SnTaS2 (R-3m) / GGA-PBEsol / conventional cell volume (hexagonal axes, Z = 6): 493.2 Å³ / volume per atom: 20.55 Å³
CoNi₃Si₄Ti₄ (Pm, monoclinic) / r²SCAN / conventional cell volume: 155.1 Å³ / number of formula units Z: 1
AgCa₄ (I4/m, tetragonal) / r²SCAN / conventional cell volume (Z = 2): 356.7 Å³
Ba₄GePb₂SiZn₄ (Imm2, orthorhombic) / optB88-vdW / conventional cell volume: 757.2 Å³ / number of formula units Z: 2
PPt₃Y (P4mm, tetragonal) / PET-MAD-S 1.6 (machine-learned potential) / conventional cell volume: 87.44 Å³ / number of atoms in the cell: 5 / volume per atom: 17.49 Å³
AsClF₂La₂ (P4mm, tetragonal) / GGA-PBE / conventional cell volume (6 atoms): 124.3 Å³
PtAlO2 (R-3m) / HSE / conventional cell volume (hexagonal axes): 123.6 Å³ / number of formula units Z: 3
CGe₆Sn (P3m1, trigonal) / DFT-LDA / conventional cell volume (8 atoms): 160.7 Å³
Ag₂AuCl₆Cs₃ (C2/m, monoclinic) / GGA-PBEsol / conventional cell volume (Z = 2): 1138 Å³
O₂Sb₂Se (I4/mmm, tetragonal) / optB88-vdW / conventional cell volume: 181.2 Å³ / number of formula units Z: 2
AsKMg (P4/nmm, tetragonal) / PET-OMAD-S (machine-learned potential) / conventional cell volume: 158.1 Å³ / number of atoms in the cell: 6 / volume per atom: 26.35 Å³
AlCo₃Fe₂ (P3̄m1, trigonal) / r²SCAN / conventional cell volume (Z = 1): 68.40 Å³
HfZr2N (Cmc21) / r²SCAN / conventional cell volume: 285.9 Å³ / number of atoms in the cell: 16
RbKCu4Cl4I2 (Pm) / SG4 / conventional cell volume: 314.5 Å³ / number of atoms in the cell: 12
MgCdInGa3O8 (R3m) / GGA-PBEsol / conventional cell volume (hexagonal axes): 486.5 Å³ / number of atoms in the cell: 42
Ca₂UO₅ (dicalcium uranate) (C2/c, monoclinic) / r²SCAN / conventional cell volume (Z = 4): 487.4 Å³ / volume per atom: 15.23 Å³